r²SCAN gives intermetallic Zr₃Co₂Cu₃ (P-62m, #189) a cell volume per atom of 15.7 A^3/atom.

r²SCAN predicts that intermetallic In₄Ga₄Sn (I4/mmm, #139) has a cell volume per atom of 22.8 A^3/atom.